Computed values

Ti3GeC2 MAX phase, Ti 2p, reference: titanium, in space group 194
functional: r²SCAN
binding energy from the Fermi level: 454.22 eV
binding energy shift: 0.42 eV
initial state part of the shift: 0.12 eV
screening part of the shift: 0.29 eV

Sc2Ni4Al3 (Cmce), Al 2p, reference: aluminium, in space group 225
functional: r²SCAN
binding energy from the Fermi level: 71.55 eV
binding energy shift: -1.15 eV
initial state part of the shift: -1.33 eV
screening part of the shift: 0.19 eV

Ca5Zn3 (I4/mcm), Zn 2p, reference: zinc, in space group 194
functional: r²SCAN
binding energy from the Fermi level: 1021.19 eV
binding energy shift: -0.61 eV
initial state part of the shift: -0.39 eV
screening part of the shift: -0.22 eV

Fe2Al3Si (Fd-3m), Si 2p, reference: silicon, in space group 227
functional: r²SCAN
binding energy from the Fermi level: 99.20 eV
binding energy shift: 0.41 eV
initial state part of the shift: 0.53 eV
screening part of the shift: -0.12 eV